Calculated properties

| formula | space group | theory | result |
|---|---|---|---|
| tetragonal Cs2RhBr5 | I4mm, tetragonal | r2SCAN+rVV10 | in-plane (ab) electron effective mass 1.1 m0; c-axis electron effective mass 1.1 m0 |
| orthorhombic CsNbSe3 | Cmc21, orthorhombic | r2SCAN+rVV10 | c-axis electron effective mass 0.44 m0; m_e*[100] 3.3 m0; electron m* (∥ b) 5.4 m0 |
| monoclinic MnTcO4Cl | C2/m, monoclinic | r2SCAN+U | electron effective mass at 2° from the normal to the bc plane 6.1 m0; electron m* (∥ b) 8.5 m0; m_e* at 2° from c 15 m0 |
| rhombohedral BaHg(SeO4)2 | R-3, rhombohedral | r²SCAN | in-plane (ab) electron effective mass 0.48 m0; c-axis electron effective mass 0.59 m0 |